{"formula": "melt-quenched amorphous Al25Si12.5O62.5", "case": "interstitial nitrogen, site-averaged", "xc": "HSE", "remark": "this method failed its lab check; a learned potential made the glass; HSE06 spreads holes too much in silica", "transition level above valence band (0/-2) [eV]": 3.17, "transition level below conduction band (0/-2) [eV]": 2.56}
{"formula": "germanium", "xc": "HSEsol", "lattice constant a [Å]": 5.633, "measured": "a = 5.658 Å (diamond, table headed low temperature)"}
{"formula": "Zr2BSe", "sg": "R-3m", "xc": "r²SCAN", "field gradient Vzz (Zr) [×10²¹ V/m²]": 1.28, "field gradient's asymmetry (Zr)": 0.00, "quadrupole coupling size (Zr) [MHz]": 5.44, "highest NQR line (Zr) [MHz]": 1.63, "field gradient Vzz (B) [×10²¹ V/m²]": 0.05, "field gradient's asymmetry (B)": 0.00}
{"formula": "Ti3Ba4O10", "sg": "Fmm2, no. 42", "case": "iron at the titanium position, 8c (0, 0.14, 0.49)", "xc": "r2SCAN with HSE06 band edges", "zero phonon line (electron capture at charge 0) [eV]": 2.32, "relaxation energy (electron capture at charge 0) [eV]": 1.20, "mean phonon energy (electron capture at charge 0) [meV]": 70, "lower bound on the Huang Rhys factor (electron capture at charge 0)": 17.1}
{"formula": "LaAlGe", "sg": "P63/mmc", "xc": "r²SCAN", "quadrupole coupling size (Al) [MHz]": 3.46, "highest NQR line (Al) [MHz]": 1.04, "field gradient Vzz (Ge) [×10²¹ V/m²]": -1.95, "field gradient's asymmetry (Ge)": 0.00, "quadrupole coupling size (Ge) [MHz]": 9.22, "highest NQR line (Ge) [MHz]": 1.54}
{"formula": "Ga4In3Mg2", "sg": "C2/c, no. 15", "xc": "r²SCAN", "resistivity times mean free path along worst axis [×10⁻¹⁶ Ω m²]": 16.7}
{"formula": "InZr3N", "sg": "Pmmm, no. 47", "xc": "r²SCAN", "resistivity times mean free path along worst axis [×10⁻¹⁶ Ω m²]": 24.5}
{"formula": "Au2PtY", "sg": "Cmcm, no. 63", "xc": "r²SCAN", "plasma frequency [eV]": 4.29, "rms Fermi velocity [×10⁵ m/s]": 6.83, "resistivity times mean free path [×10⁻¹⁶ Ω m²]": 19.0, "lowest plasma frequency [eV]": 2.84, "highest plasma frequency [eV]": 5.51, "resistivity times mean free path along best axis [×10⁻¹⁶ Ω m²]": 12.7}
{"formula": "ZnNaP", "sg": "P4/nmm, no. 129", "case": "conduction-band electrons", "xc": "HSE06 + spin-orbit coupling", "highest power factor over relaxation time (300 K) [×10¹⁰ W/(m K² s)]": 16, "highest power factor over relaxation time (600 K) [×10¹⁰ W/(m K² s)]": 53, "highest power factor over relaxation time (900 K) [×10¹⁰ W/(m K² s)]": 100}
{"formula": "melt-quenched amorphous Ge35Te34S31", "xc": "r2SCAN+rVV10", "remark": "a learned potential made the glass", "electronic dielectric constant": 10.1, "static dielectric constant": 17.1}
{"formula": "tetragonal Ru2Ge3", "case": "(001) face, Ru-terminated, with 2 Ge beneath, from the bulk band edges", "xc": "r²SCAN", "surface electron affinity [eV]": 3.48}
{"formula": "melt-quenched amorphous Lu40O60", "xc": "r2SCAN+rVV10", "remark": "a learned potential made the glass", "harmonic heat capacity (500 K) [J/(g K)]": 0.289, "harmonic heat capacity (600 K) [J/(g K)]": 0.296}